Calculated properties

Compound & Space group & Functional & Result \\
\hline
Sr₆AlInO₂ & Fm3̄m, no. 225 & DFT-r2SCAN & unit-cell volume 1118 Å³; number of formula units Z 4 \\
ZrCuAl & Imma, no. 74 & DFT-r2SCAN & unit cell volume 194.9 Å³; number of atoms in the cell 12 \\
Cs4NaSnWO3F9 & Pm & DFT-r2SCAN & unit cell volume (19 atoms) 360.4 Å³; volume per atom 18.97 Å³ \\
C₃BrN & P2₁/m, no. 11 & BEEF-vdW & unit cell volume (Z = 2) 221.4 Å³ \\
LaIrPO & P4/nmm, no. 129 & DFT-r2SCAN & unit cell volume (Z = 2) 139.6 Å³; volume per atom 17.45 Å³ \\
Y₂Mn₃CoSi₄ & P4̄m2, no. 115 & SevenNet-l3i5 (machine-learned potential) & unit cell volume (Z = 1) 155.3 Å³ \\
fluorite-type PtSn₂ & - & AM05 & unit cell volume 267.7 Å³; number of formula units Z 4 \\
Tl₃SeI & I4mm, no. 107 & r2SCAN+rVV10 & unit cell volume 320.7 Å³; number of atoms in the cell 10; volume per atom 32.07 Å³ \\